compound  functional  remark  result
AlP0.4375Sb0.5625/In0.875Ga0.125P interface on a (001) InP substrate  HSE06 with spin–orbit coupling  -  barrier height for holes going from AlP0.4375Sb0.5625 to In0.875Ga0.125P 0.354 eV; calculated band gap of AlP0.4375Sb0.5625 1.367 eV; calculated band gap of In0.875Ga0.125P 1.345 eV
ZnO/Mg0.25Cd0.0625Zn0.6875O interface on a (0001) ZnO substrate  HSE06 with spin–orbit coupling  this method failed a lab check: barrier for holes  barrier height for holes going from ZnO to Mg0.25Cd0.0625Zn0.6875O 0.235 eV
β-Al0.75Ga1.25O3/β-Al0.5Ga1.5O3 interface on a (−201) β-Al1.5Ga0.5O3 substrate  a dielectric-dependent hybrid with spin–orbit coupling  this method failed a lab check: barrier for holes  barrier height for holes going from β-Al0.75Ga1.25O3 to β-Al0.5Ga1.5O3 -0.0972 eV
GaAs/GaP0.625Sb0.375 interface on a (110) GaAs substrate  HSE06 with spin–orbit coupling  -  barrier height for holes going from GaAs to GaP0.625Sb0.375 -0.259 eV; calculated band gap of GaAs 1.304 eV
NaTa0.25Nb0.75O3/SrTiO3 interface on a (001) NdGaO3 substrate  a dielectric-dependent hybrid with spin–orbit coupling  -  barrier height for holes going from NaTa0.25Nb0.75O3 to SrTiO3 -0.436 eV; calculated band gap of NaTa0.25Nb0.75O3 3.701 eV; calculated band gap of SrTiO3 3.520 eV
Al0.625Ga0.375As/Ge on GaAs(110)  HSE06 with spin–orbit coupling  -  barrier height for holes going from Al0.625Ga0.375As to Ge -0.996 eV; calculated band gap of Al0.625Ga0.375As 1.952 eV; calculated band gap of Ge 0.711 eV
In0.4375Al0.5625P/GaAs0.625P0.375 interface on a (001) GaAs substrate  HSE06 with spin–orbit coupling  -  barrier height for holes going from In0.4375Al0.5625P to GaAs0.625P0.375 -0.692 eV; calculated band gap of In0.4375Al0.5625P 2.177 eV; calculated band gap of GaAs0.625P0.375 1.605 eV
ZnO/Mg0.3125Zn0.6875O interface on a (0001) GaN substrate  HSE06 with spin–orbit coupling  this method failed a lab check: barrier for holes  barrier height for holes going from ZnO to Mg0.3125Zn0.6875O 0.265 eV
In0.125Al0.4375Ga0.4375N/Al0.125Ga0.875N interface on a (0001) GaN substrate  HSE06 with spin–orbit coupling  this method failed a lab check: barrier for holes  barrier height for holes going from In0.125Al0.4375Ga0.4375N to Al0.125Ga0.875N -0.101 eV
In0.0625Al0.5Ga0.4375N/AlN interface on a (0001) Al0.375Ga0.625N substrate  HSE06 with spin–orbit coupling  this method failed a lab check: barrier for holes  barrier height for holes going from In0.0625Al0.5Ga0.4375N to AlN 0.400 eV
AgNbO3/KTa0.25Sb0.75O3 interface on a (001) SrTiO3 substrate  a dielectric-dependent hybrid with spin–orbit coupling  -  barrier height for holes going from AgNbO3 to KTa0.25Sb0.75O3 1.442 eV; calculated band gap of AgNbO3 2.178 eV; calculated band gap of KTa0.25Sb0.75O3 3.582 eV
β-Al1.25Ga0.75O3/β-Al1.25In0.25Ga0.5O3 interface on a (010) β-Ga2O3 substrate  a dielectric-dependent hybrid with spin–orbit coupling  this method failed a lab check: barrier for holes  barrier height for holes going from β-Al1.25Ga0.75O3 to β-Al1.25In0.25Ga0.5O3 0.072 eV